Task: estimate the LAK result for alpha-TeO2 (+2% uniaxial strain along [001]).
Answer: energy relative to the unstrained structure 1.036 meV per atom and uniaxial stress (tension positive) 1.409 GPa

Q: What does EAM (force field) give for σ-Ta2Al (+1% uniaxial strain along [100])?
A: The energy relative to the unstrained structure is 0.833 meV per atom and the uniaxial stress (tension positive) is 1.467 GPa.

Q: What does vdW-DF-C09 give for zircon (ZrSiO4) (+3% biaxial strain in the (110) plane)?
A: The energy relative to the unstrained structure is 18.23 meV per atom and the mean in-plane stress σ_∥ (positive = tensile) is 8.747 GPa.

Q: What does DFT-r2SCAN give for beta-cristobalite SiO2 (space group I-42d, #122) (+1.6% biaxial strain in the (001) plane, other dimensions held)?
A: The energy relative to the unstrained structure is 0.725 meV per atom and the mean in-plane stress σ_∥ (positive = tensile) is 0.745 GPa.